First-principles data

At the PBE+D3 level, P4O3S3 (C2) shows a volume of the conventional unit cell (20 atoms) of 386.7 Å³.
At the revTPSS level, KAsSe2 (Cc) shows a volume of the conventional unit cell (32 atoms) of 1051 Å³ and a volume per atom of 32.85 Å³.
At the HSE06 level, Al4Cu2RuIr (P3m1) shows a volume of the conventional unit cell (8 atoms) of 115.7 Å³ and a volume per atom of 14.46 Å³.
At the r2SCAN level, Al3InP3Sb (Cm) shows a volume of the conventional unit cell of 381.5 Å³ and a number of formula units Z of 2.
According to r2SCAN, PdAg3YO4 (P1) has a volume of the conventional unit cell (36 atoms) of 563.8 Å³.
According to r2SCAN+U, rhombohedral lanthanum chromium oxide has a volume of the conventional unit cell (hexagonal axes) of 352.8 Å³ and a number of formula units Z of 6.
According to LDA, chromium mononitride (P-6m2) has a volume of the conventional unit cell (2 atoms) of 15.28 Å³.
At the PBEsol level, AlIn3N4 (P3m1) shows a volume of the conventional unit cell of 113.1 Å³, a number of formula units Z of 1 and a volume per atom of 14.14 Å³.
At the PBE level, GdRbCs2I6 (R3) shows a volume of the conventional unit cell (hexagonal axes) of 1731 Å³ and a number of atoms in the cell of 30.
At the HSE06 level, V4NaO8 (Cm) shows a volume of the conventional unit cell (26 atoms) of 287.3 Å³.
At the optB88-vdW level, AlBN2 (Cmm2) shows a volume of the conventional unit cell of 95.66 Å³ and a number of formula units Z of 2.
According to r2SCAN+rVV10, BiInO3 (Pna21) has a volume of the conventional unit cell of 279.0 Å³ and a number of formula units Z of 4.
According to r2SCAN, SrTiN2 (R-3m) has a volume of the conventional unit cell (hexagonal axes, Z = 3) of 153.7 Å³.
At the r2SCAN+rVV10 level, Y2C2Te (C2/c) shows a volume of the conventional unit cell of 399.4 Å³ and a number of formula units Z of 4.
According to PBE, BiPd4Mn2Sb (R-3m) has a volume of the conventional unit cell (hexagonal axes, Z = 3) of 421.9 Å³ and a volume per atom of 17.58 Å³.
According to PBEsol, AlRh2Sc (Fm-3m) has a volume of the conventional unit cell of 232.8 Å³, a number of formula units Z of 4 and a volume per atom of 14.55 Å³.
According to PBEsol, InVNbC (P-3m1) has a volume of the conventional unit cell (Z = 2) of 114.6 Å³.
At the MS-PBEl level, AgPdPtSi (P4mm) shows a volume of the conventional unit cell (Z = 1) of 59.24 Å³.
According to r2SCAN, Ru2CaGeAs (I4mm) has a volume of the conventional unit cell (10 atoms) of 179.8 Å³.
According to r2SCAN, Al3Ga2PSb2As2 (C2) has a volume of the conventional unit cell of 987.6 Å³ and a number of atoms in the cell of 40.
At the r2SCAN level, SrAl2SnO6 (P4/mmm) shows a volume of the conventional unit cell of 102.1 Å³ and a number of formula units Z of 1.
At the HSE06 level, Al4GeO8 (C2/m) shows a volume of the conventional unit cell of 256.4 Å³ and a number of atoms in the cell of 26.
At the r2SCAN+rVV10 level, Cd3LiCsTe4 (R3m) shows a volume of the conventional unit cell (hexagonal axes) of 936.6 Å³ and a number of formula units Z of 3.
At the CHGNet 0.3.0 (machine-learned potential) level, WVO5 (Amm2) shows a volume of the conventional unit cell of 185.8 Å³ and a number of atoms in the cell of 14.